Simulation summary

orthorhombic B6O (Cmcm) was studied in DFT (r2SCAN), where its energy above hull (E_hull) equals 0.0 meV/atom, its cohesive energy equals 6.47 eV atom⁻¹ and its mass per unit volume equals 2.63 g cm⁻³. In the lab, B6O (R-3m) shows a density of 2.601 g/cm³. orthorhombic Cs4AuH3 (Pmmm) was studied in r2SCAN+rVV10, where its energy above hull (E_hull) equals 58 meV/atom, its cohesive energy equals 1.99 eV atom⁻¹, its mass per unit volume equals 4.26 g cm⁻³ and its formation energy per atom including spin-orbit coupling equals -0.233 eV atom⁻¹. triclinic CuRuO(AsO4) (P-1) was studied in DFT (r2SCAN), where its energy above hull (E_hull) equals 52 meV/atom, its cohesive energy equals 4.49 eV atom⁻¹ and its mass per unit volume equals 5.95 g cm⁻³. Within DFT (r2SCAN), monoclinic AgZnGaS3 (Cm) is found to have an energy above hull (E_hull) of 22 meV/atom, a cohesive energy of 3.40 eV atom⁻¹ and a mass per unit volume of 4.50 g cm⁻³. trigonal Ba3SnTa2O9 (P-3m1) was studied in DFT (r2SCAN), where its energy above hull (E_hull) equals 119 meV/atom, its cohesive energy equals 6.33 eV atom⁻¹, its mass per unit volume equals 7.43 g cm⁻³ and its formation energy per atom including spin-orbit coupling equals -2.940 eV atom⁻¹. monoclinic C6H8ClCuN2 (C2/c) was studied in r2SCAN+rVV10, where its energy above hull (E_hull) equals 190 meV/atom, its cohesive energy equals 4.59 eV atom⁻¹ and its mass per unit volume equals 1.93 g cm⁻³. trigonal ordered Rb0.5K0.5AgPo (P-3m1) was studied in r2SCAN+rVV10, where its energy above hull (E_hull) equals 2 meV/atom, its cohesive energy equals 2.76 eV atom⁻¹, its mass per unit volume equals 6.15 g cm⁻³ and its formation energy per atom including spin-orbit coupling equals -0.531 eV atom⁻¹. Within DFT (r2SCAN), cubic NaBaBiHfO6 (F-43m) is found to have an energy above hull (E_hull) of 45 meV/atom, a cohesive energy of 5.30 eV atom⁻¹, a mass per unit volume of 7.50 g cm⁻³ and a formation energy per atom including spin-orbit coupling of -2.371 eV atom⁻¹. orthorhombic Rb2LiNbSe4 (Fddd) was studied in r2SCAN+rVV10, where its energy above hull (E_hull) equals 23 meV/atom, its cohesive energy equals 3.88 eV atom⁻¹ and its mass per unit volume equals 3.86 g cm⁻³. orthorhombic TlIr2F11 (Ibam) was studied in DFT (r2SCAN), where its energy above hull (E_hull) equals 20 meV/atom, its cohesive energy equals 3.58 eV atom⁻¹, its mass per unit volume equals 5.33 g cm⁻³ and its formation energy per atom including spin-orbit coupling equals -1.728 eV atom⁻¹. Sr5Cr3O12F (P63) was studied in r2SCAN+U, where its energy above hull (E_hull) equals 0.0 meV/atom and its mass per unit volume equals 4.19 g cm⁻³. Within r2SCAN+rVV10, triclinic C4H6CoN14 (P-1) is found to have an energy above hull (E_hull) of 370 meV/atom, a cohesive energy of 4.46 eV atom⁻¹ and a mass per unit volume of 2.07 g cm⁻³. tetragonal BiOSe (I4/mmm) was studied in DFT (r2SCAN), where its energy above hull (E_hull) equals 39 meV/atom, its cohesive energy equals 3.38 eV atom⁻¹, its mass per unit volume equals 8.14 g cm⁻³ and its formation energy per atom including spin-orbit coupling equals -0.690 eV atom⁻¹. Within r2SCAN+rVV10, orthorhombic Tl3Cd2I7 (Pbam) is found to have an energy above hull (E_hull) of 12 meV/atom, a cohesive energy of 2.37 eV atom⁻¹, a mass per unit volume of 6.30 g cm⁻³ and a formation energy per atom including spin-orbit coupling of -0.665 eV atom⁻¹. Within r2SCAN+U, triclinic Co2P3O10 (P-1) is found to have an energy above hull (E_hull) of 52 meV/atom and a mass per unit volume of 2.73 g cm⁻³. RbCoBr3 (P63/mmc) was studied in r2SCAN+U+rVV10, where its energy above hull (E_hull) equals 4 meV/atom and its mass per unit volume equals 4.41 g cm⁻³. Within r2SCAN+rVV10, trigonal Cs2GdScS4 (P-3m1) is found to have an energy above hull (E_hull) of 17 meV/atom, a cohesive energy of 4.86 eV atom⁻¹ and a mass per unit volume of 4.53 g cm⁻³. Within r2SCAN+U, monoclinic CrMoO4 (C2/c) is found to have an energy above hull (E_hull) of 211 meV/atom and a mass per unit volume of 4.88 g cm⁻³. monoclinic CaCu3Ga2Ru2O12 (C2/m) was studied in DFT (r2SCAN), where its energy above hull (E_hull) equals 7 meV/atom, its cohesive energy equals 4.80 eV atom⁻¹ and its mass per unit volume equals 6.35 g cm⁻³. Na2MoO4 (Fddd) was studied in DFT (r2SCAN), where its energy above hull (E_hull) equals 37 meV/atom, its cohesive energy equals 4.94 eV atom⁻¹ and its mass per unit volume equals 3.27 g cm⁻³. As measured, Na2MoO4 (cubic, H1_1 type, Fd-3m) has a density of 3.6 g/cm³. Within DFT (r2SCAN), Rb2ZnH4 (Pnma) is found to have an energy above hull (E_hull) of 0.0 meV/atom, a cohesive energy of 2.08 eV atom⁻¹ and a mass per unit volume of 3.10 g cm⁻³. Within r2SCAN+rVV10, orthorhombic Rb2Pt3S4 (Fmmm) is found to have an energy above hull (E_hull) of 16 meV/atom, a cohesive energy of 4.42 eV atom⁻¹, a mass per unit volume of 6.69 g cm⁻³ and a formation energy per atom including spin-orbit coupling of -0.809 eV atom⁻¹. Within r2SCAN+rVV10, Ca6Bi3As (P21/c) is found to have an energy above hull (E_hull) of 63 meV/atom, a cohesive energy of 3.48 eV atom⁻¹, a mass per unit volume of 4.54 g cm⁻³ and a formation energy per atom including spin-orbit coupling of -1.062 eV atom⁻¹. Within r2SCAN+U, trigonal Rb3Li2VF8 (P-3m1) is found to have an energy above hull (E_hull) of 53 meV/atom and a mass per unit volume of 3.56 g cm⁻³.